{"formula": "MgInGa4S8", "sg": "F-43m, cubic", "case": "-1% [111] uniaxial strain", "xc": "PBEsol", "density of states within about 0.4 eV of the Fermi energy [states/eV per atom]": 0.180, "strain energy [meV atom⁻¹]": 0.541, "uniaxial stress (tension positive) [GPa]": -0.885}